DFT results

r²SCAN+U predicts that CsLiNpBr6 [P-31c] has a neptunium site moment of 2.99 Bohr magnetons.
r2SCAN meta-GGA predicts that tetragonal Sn2GaMgBa [I-4m2] has an avg. Im ε_inter for λ from 800 to 2500 nm of 23.
r²SCAN+rVV10 with HSE06 band edges predicts that an oxygen-for-tellurium substitution in α-As2Te3 [C2/m] (site 4i at 0.28 0 0.34, in the growth that favours it most) (remark: further charges may be stable) has a ΔEf(q = 0) with the Fermi energy at the VBM of 1.00 eV and a ΔEf(q = -2) with the Fermi energy at the VBM of 2.27 eV.
r²SCAN+rVV10 predicts that monoclinic C5H2Br2S3 [P21/c] has a n(C 2p) per atom summed over filled states of 3.0, a n(H 1s) per atom summed over filled states of 0.6, a VBM-referenced center of mass of the occupied H 1s partial DOS of -6.86 eV, a n(S 3p) per atom summed over filled states of 3.9, a VBM-referenced center of mass of the occupied S 3p partial DOS of -3.80 eV and a n(Br 4p) per atom summed over filled states of 5.0.